Simulation summary

When a zincblende MgTe(1 1 0) slab is calculated with r²SCAN (remark: on (110), next to Mg and Te), the Ea(H2* dissociation, r2SCAN) is 1.66 eV, the r2SCAN E_act for surface dissociation of H2 (gas-phase initial state) is 1.564 eV, the EFS(H2 dissociation, adjacent fragments, r²SCAN) is 1.52 eV and the transition-state energy ETS for dissociative adsorption of H2 (r²SCAN) is 1.56 eV.